Simulation summary

Calculations on cubic boron arsenide (F-43m) (at 2.5 GPa) with GW (G₀W₀@PBE) yield a computed smallest direct gap of 4.130 eV. Experiment gives BAs (F-43m) at ambient pressure a smallest direct gap of 4.12 eV (298 K, ellipsometry). With optB86b-vdW, we obtain for hcp osmium a density of states within about 0.2 eV of the Fermi level of 0.612 states/eV per atom, a mean Fermi velocity of 7.804 10⁵ m/s, a Drude plasma energy (mean over directions) of 8.454 eV, a Drude plasma energy (in the basal plane) of 7.954 eV, a Drude plasma energy (along c) of 9.375 eV and a resistivity times mean free path, ρλ (mean over directions) of 5.519 10⁻¹⁶ Ω m². With DFT-r2SCAN, we obtain for GdAgIn (P-62m) a density of 8.90 g/cm³, a cohesive energy of 3.56 eV/atom and a states at Fermi level of 0.47 per eV per atom. With r2SCAN+rVV10, we obtain for RbLuOF2 (Pmma) (no spin) a density of 6.32 g/cm³ and a cohesive energy of 5.60 eV/atom. Calculations on MgTi11Si8 (P4/m) (+0.8% biaxial strain in the (001) plane) with DFT-r2SCAN yield a density of states within about 0.4 eV of the Fermi level of 0.685 states/eV per atom. With DFT-PBEsol, we obtain for CaPd2As2 (I4/mmm) (-4.5% biaxial strain in the (001) plane) a lowest optical phonon at the zone centre (negative if imaginary) of 65.78 cm⁻¹. With DFT-HSE06, we obtain for La3O4Cl (P4/mmm) a computed least direct gap of 4.22 eV. With r2SCAN+rVV10, we obtain for RbTlSb2Te4 (C2) a formation energy of -0.37 eV per atom.